Computed values

PET-OMat-S (machine-learned potential) run on GaBAsSb [R3m] finished: unit-cell volume (hexagonal axes) = 246.1 Å³, number of formula units Z = 3, volume per atom = 20.51 Å³
DFT-r2SCAN run on K3AlTe3 [P21/c] finished: conventional cell volume (Z = 4) = 1075 Å³